Calculated properties

When BaSiTe₃ in P-1 is calculated with HSE06 + spin-orbit coupling, the undoped carriers of each sign (900 K) is 2.7e+16 per cm³. We ran DFT-HSE06 on wurtzite CdSe (+2% (10-10) biaxial strain) and found that its lowest optical phonon at the zone centre (negative if imaginary) is 38.37 cm⁻¹. When Zr2CS MAX phase in P63/mmc is calculated with r2SCAN, for the best-conducting or the mean polarisation (remark: above a zero of ε1 at 2.79 eV that is too damped to count), the energy of the lowest plasmon for the best-conducting or the mean polarisation is 20.79 eV. When ScTiCu₄Al₂ in I4₁/amd is calculated with DFT-r2SCAN, the mean Bader basin volume (Sc) is 10.3 Å³, the mean Bader basin volume (Ti) is 10.1 Å³, the mean Bader basin volume (Cu) is 17.6 Å³ and the mean Bader basin volume (Al) is 10.4 Å³. When HgZnSe₂ in P-4m2 (at 1.5 GPa) is calculated with DFT-r2SCAN, the computed band gap is 0.41 eV. When N incorporated on the S sublattice in SrLaAgSe₂S in Cmcm (in the growth limit that most favours this defect) is calculated with r2SCAN+rVV10 with HSE06 band edges (remark: further charges may be stable), the formation energy with Fermi level at valence band top (charge 0) is 4.37 eV and the formation energy with Fermi level at valence band top (charge -1) is 4.73 eV. We ran DFT-HSE06 on FePdP in P4/nmm (remark: doubtful: it includes the strain energy of another functional's geometry) and found that its formation energy is -0.32 eV/atom. We ran r2SCAN+rVV10 and r2SCAN on Ga₂Te₂Se in Cc and found that its electron Frohlich coupling is 0.366, its electron polaron binding is 7.6 meV, its electron polaron mass is 0.20 m_e, its hole Frohlich coupling is 0.765, its hole polaron binding is 16 meV and its hole polaron mass is 0.86 m_e. When the (13-41) facet of La₅Th₃Ge₆ in R3 is calculated with DFT-r2SCAN, the surface energy is 1.06 J/m2. When the (010) facet of La₂Cu₂O₅ in Pbam (top layer O, then La, from the bulk band edges) is calculated with DFT-r2SCAN, the surface ionization energy is 4.46 eV. We ran r2SCAN + spin-orbit coupling on InSiP₃ in Pnma (remark: The undoped crystal's own electrons and holes change the coefficient by 10 μV/K or more up to 10¹⁸ per cm³ at 300 K, up to 10¹⁹ at 600 K and up to 10²⁰ at 900 K, and the second set's often at heavier doping and lower temperature too. Those values, of which some even have their sign reversed, hang on the gap, and on giving electrons and holes the same relaxation time. r2SCAN usually makes a gap too narrow. HSE06 gives these bands a gap of 0.50 eV) and found that its undoped conductivity over relaxation time (c, 300 K) is 0.075 ×10¹⁸ per Ω m s, its undoped conductivity over relaxation time (c, 600 K) is 1.1 ×10¹⁸ per Ω m s and its undoped conductivity over relaxation time (c, 900 K) is 3.5 ×10¹⁸ per Ω m s. We ran rVV10 on Sn3SSe5 in P3m1 (at 2 GPa) and found that its volume is 25.1 Å³/atom. We ran DFT-r2SCAN on CaF₂ in Pnma (at T = 300 K) and found that its lattice thermal conductivity is 2.8 W/(m K), its isotopically pure lattice thermal conductivity is 2.8 W/(m K), its lattice thermal conductivity in 100 nm grains is 2.6 W/(m K), its lattice thermal diffusivity is 0.96 mm²/s, its isochoric heat capacity is 2.95 MJ/(m³ K) and its heat capacity weighted anharmonic linewidth percent of frequency is 4.6. As measured, CaF2 (phase not stated) has a thermal conductivity of 10 W/(m K) (undoped). We ran r2SCAN + spin-orbit coupling on SrHgCl₆ in P-1 and found that its valence spin splitting is 0.00 meV, its valence spin splitting coefficient α is 0.00 eV Å, its conduction spin splitting is 0.00 meV and its conduction spin splitting coefficient α is 0.00 eV Å. We ran DFT-r2SCAN on Ce3GaS6 in Cmc21 and found that its formation energy is -2.04 eV/atom. We ran DFT-r2SCAN on Tl₂U₃NpO₁₂ in R-3m and found that its magnetisation is 0.097 T. We ran DFT-r2SCAN on Pd6PtGa2 in Fmmm and found that its nearest neighbours (Pd–Ga) is 2.59 Å and its nearest neighbours (Pd–Pt) is 2.70 Å. We ran r2SCAN+rVV10 on Co₂Sb₂Se₅ in P2/m and found that its density is 6.50 g/cm³, its energy above competing phases is 44 meV/atom, its cohesive energy is 3.52 eV/atom and its states at Fermi level is 0.19 per eV per atom. When Ba2Pr2Co4O11 in P2/m is calculated with r2SCAN+U (remark: 4f moments left out), the log moment slope with log volume is 0.21 and the hydrostatic bulk modulus is 142 GPa. When the NbRh₃/AlGaAs₂(110) metal-semiconductor junction is calculated with r2SCAN with HSE06 band edges (remark: this method failed its lab check), the electron barrier is 0.82 eV and the hole barrier is 0.92 eV. When the (001) facet of SrSnO₂ in Pmmn (top layer Sn, then 2 O, from the bulk band edges) is calculated with r2SCAN+rVV10, the surface electron affinity is 4.17 eV. We ran DFT-r2SCAN on Ti₄C₂S in Cmcm and found that its absorption of a small sphere in water (400 to 700 nm) is 16 μm²/μm³ and its absorption of a small sphere in water (700 to 1350 nm) is 5.6 μm²/μm³. When C₅H₆O₇U in P2₁ is calculated with r2SCAN+rVV10, the density is 3.45 g/cm³. We ran DD-r2SCANH with spin-orbit coupling on Ag2MgTe2 in Fdd2 and found that its excess of the least direct gap over the band gap by DD-r2SCANH is 0.00 eV.